{"formula": "Gd₆WO₁₂", "sg": "R3̄", "case": "gap: own, wavelength: 248, period: 100, width: 30, height: 150", "xc": "r2SCAN with the gap of VASP's r2SCAN, with independent particles", "film refractive index at 248 nm": 2.35, "imaginary refractive index k of the film at 248 nm": 0.64}